DFT results

* InBr2F [C2/m]: DFT-HSE06 computed band gap 3.9 eV